Simulation summary

At the DFT (r2SCAN) level, Zr$_9$LaO$_{20}$ [P1] shows an energy separation between the spin-up and spin-down valence band maxima of 0.02 eV and a conduction band edge splitting ΔE$_c$ between spin channels of 3.11 eV.
According to r2SCAN+U, VLaF$_5$ [C2/c] has an energy separation between the spin-up and spin-down valence band maxima of 5.33 eV and a conduction band edge splitting ΔE$_c$ between spin channels of 0.00 eV.
At the r2SCAN+U level, PuCa$_3$O$_6$ [R$\bar{3}$] shows an energy separation between the spin-up and spin-down valence band maxima of 0.86 eV and a conduction band edge splitting ΔE$_c$ between spin channels of 0.68 eV.
According to r2SCAN+U+rVV10, C6H12CuN6O10 [P-1] has an energy separation between the spin-up and spin-down valence band maxima of 0.07 eV and a conduction band edge splitting ΔE$_c$ between spin channels of 1.77 eV.
At the r2SCAN+U+rVV10 level, K2PtCl6-type Rb2MoBr6 shows an energy separation between the spin-up and spin-down valence band maxima of 0.10 eV and a conduction band edge splitting ΔE$_c$ between spin channels of 1.40 eV.
At the r2SCAN+U+rVV10 level, CsCoRhCl6 [C2] shows an energy separation between the spin-up and spin-down valence band maxima of 0.04 eV and a conduction band edge splitting ΔE$_c$ between spin channels of 0.01 eV.
According to DFT (r2SCAN), NbCaF$_6$ [P$\bar{1}$] has an energy separation between the spin-up and spin-down valence band maxima of 5.50 eV and a conduction band edge splitting ΔE$_c$ between spin channels of 0.45 eV.
At the r2SCAN+rVV10 level, UTl$_2$Cl$_5$F [Cm] shows an energy separation between the spin-up and spin-down valence band maxima of 2.08 eV and a conduction band edge splitting ΔE$_c$ between spin channels of 0.65 eV.
At the r2SCAN+U level, Cu$_2$Fe$_3$SbP$_6$O$_{24}$ [P1] shows an energy separation between the spin-up and spin-down valence band maxima of 0.02 eV and a conduction band edge splitting ΔE$_c$ between spin channels of 0.55 eV.
According to r2SCAN+U+rVV10, C$_{12}$H$_{18}$Co$_3$N$_4$O$_{18}$ [P$\bar{1}$] has an energy separation between the spin-up and spin-down valence band maxima of 0.18 eV and a conduction band edge splitting ΔE$_c$ between spin channels of 0.01 eV.
At the r2SCAN+U level, PuCa$_2$NaF$_8$ [I4/mmm] shows an energy separation between the spin-up and spin-down valence band maxima of 4.23 eV and a conduction band edge splitting ΔE$_c$ between spin channels of 1.50 eV.
According to r2SCAN+U, NpIn$_3$F$_7$ [Cm] has an energy separation between the spin-up and spin-down valence band maxima of 0.08 eV and a conduction band edge splitting ΔE$_c$ between spin channels of 0.37 eV.
At the DFT (r2SCAN) level, RaYb2F8 [C2/m] shows an energy separation between the spin-up and spin-down valence band maxima of 0.94 eV and a conduction band edge splitting ΔE$_c$ between spin channels of 5.42 eV.
At the DFT (r2SCAN) level, CrPSe [P2$_1$3] shows an energy separation between the spin-up and spin-down valence band maxima of 0.17 eV and a conduction band edge splitting ΔE$_c$ between spin channels of 0.18 eV.
At the r2SCAN+rVV10 level, NpScLi$_2$Te$_4$ [P2/m] shows an energy separation between the spin-up and spin-down valence band maxima of 0.87 eV and a conduction band edge splitting ΔE$_c$ between spin channels of 0.20 eV.
According to r2SCAN+U, CrP$_3$O$_9$ [Cc] has an energy separation between the spin-up and spin-down valence band maxima of 0.97 eV and a conduction band edge splitting ΔE$_c$ between spin channels of 0.85 eV.
At the DFT (r2SCAN) level, NbSBr [F$\bar{4}$3m] shows an energy separation between the spin-up and spin-down valence band maxima of 0.36 eV and a conduction band edge splitting ΔE$_c$ between spin channels of 0.22 eV.
According to r2SCAN+U, MnSb$_3$P$_6$O$_{24}$ [P1] has an energy separation between the spin-up and spin-down valence band maxima of 1.21 eV and a conduction band edge splitting ΔE$_c$ between spin channels of 1.01 eV.
According to r2SCAN+U+rVV10, CrYF$_6$ [C2/m] has an energy separation between the spin-up and spin-down valence band maxima of 2.01 eV and a conduction band edge splitting ΔE$_c$ between spin channels of 0.78 eV.